Calculations on Sr2YAlCr2O7 (Ima2, #46) with r²SCAN+U yield a band gap pressure coefficient of -15.8 meV/GPa, a theoretical V(dE_g/dV) of 1.72 eV, a theoretical change in the smallest direct energy gap per unit volumetric strain of 1.63 eV, a d(log moment)/d(log volume) of 0.43 and a bulk modulus of 109 GPa. Calculations on In3BSbAs3 (R3m, #160) with DFT (r2SCAN) yield an atomic volume of 26.0 Å³ per atom.